Computed values

With DFT-r2SCAN, we obtain for Co2ZrO4 (space group I41/a) a maximum altermagnetic splitting ΔE_max of 0.51 eV, an average AM spin splitting of 0.119 eV and an energy of the lowest non-altermagnetic order relative to the lowest altermagnetic order of 18.3 meV per magnetic atom.